Calculated properties

baddeleyite (zirconium dioxide), vacancy-vacancy pair (V_O–V_O)
functional: DFT (r2SCAN)
ΔE relative to the closest pair (lowest found, q = +4, d = 3.97 Å): -0.36 eV
ΔE relative to the closest pair (lowest found, q = +4, d = 4.03 Å): -0.50 eV
ΔE relative to the closest pair (lowest found, q = +4, d = 4.81 Å): -0.21 eV
ΔE relative to the closest pair (lowest found, q = +4, d = 5.03 Å): 0.05 eV

C4H8CuN2O6 [P21/c]
functional: r2SCAN+rVV10
single-crystal elastic constant C11: 22.3 GPa
single-crystal elastic constant C12: 11.9 GPa
single-crystal elastic constant C13: 15.7 GPa
single-crystal elastic constant C22: 35.7 GPa
single-crystal elastic constant C23: 23.7 GPa
single-crystal elastic constant C33: 45.8 GPa